DFT results

Cr3Si4 (I4/mmm) by PBEsol -> mass density 5.49 g/cm^3, ΔE vs. competing phases 210 meV per atom, N(EF) 0.86 per eV per atom
HfNb2In (Imm2) by r2SCAN -> calculated electronic band gap Eg with SOC included 0.00 eV
FePd2Ni5 (I4/mmm) by r2SCAN -> elastic stiffness constant C13 166.4 GPa, elastic stiffness constant C33 260.3 GPa, elastic stiffness constant C44 119.9 GPa, maximum atom-resolved spin moment 3.197 μ_B, Poisson's ratio from the Hill-averaged bulk and shear moduli 0.309, longitudinal sound speed in the polycrystalline material 5.715 km/s
tetragonal Al8In2N8SbAs (No. 81) by TPSS -> average electron effective mass 0.19 m_0
orthorhombic V2TiAs3 (No. 26) by r2SCAN -> V/N 16.4 Å³/atom
ScInAl2N4 (P2/m) by PBEsol -> polycrystalline shear modulus in the Voigt-Reuss-Hill approximation 146.5 GPa, Young's modulus (Voigt–Reuss–Hill average) 360.6 GPa, Poisson's ratio from the Hill-averaged bulk and shear moduli 0.231, longitudinal sound speed in the polycrystalline material 8.681 km/s, transverse wave speed cT in a polycrystalline solid 5.137 km/s
cubic VN(100)/tetragonal SnO(001) stack by r2SCAN+rVV10 with HSE06 band edges (remark: this method failed a lab check: a barrier's change between two metals on one substrate) -> barrier height ΦBn -0.21 eV, barrier height ΦBp 0.45 eV
TlRuOCl4, S atom occupying a Cl lattice site in a sheet, 1/16 substitution by optPBE-vdW (remark: doubtful: it includes the strain energy of another functional's geometry) -> substitutional energy 1.45 eV
tetragonal V4W4Ta (No. 139) by PBEsol -> B0 252 GPa
monoclinic Tl2Li3Br5 (No. 12) by r2SCAN+rVV10 -> ΔE(VB1–VB2) 0.65 eV
hexagonal Nb2LiB6 (No. 191) by r2SCAN -> product of resistivity and electron mean free path along the least favourable axis 17.8 ×10⁻¹⁶ Ω m²
Ac2UO6 (Immm) by r2SCAN -> shortest U–O bond length 2.14 Å, shortest Ac–O bond length 2.52 Å
Li4SrP2 (R-3m) by r2SCAN -> electronic dielectric constant 6.67, lattice contribution to the static dielectric constant 8.01, refractive index 2.58, birefringence 0.138, below-gap reflectance 0.195, high-frequency polarizability α∞ 19.5 Å³ per formula unit
tetragonal AuTi2ZrN (No. 123) by r2SCAN -> d(log moment)/d(log volume) 1.52, modulus of hydrostatic compression 181 GPa
monoclinic C14H14N4S2 (No. 14) by r2SCAN+rVV10 -> shortest H–N bond length 1.03 Å, shortest C–H bond length 1.08 Å, shortest C–N bond length 1.32 Å, shortest C–S bond length 1.67 Å
orthorhombic NH4InI3 (No. 25) by r2SCAN+rVV10 -> DOS(EF) (with SOC) 0.11 per eV per atom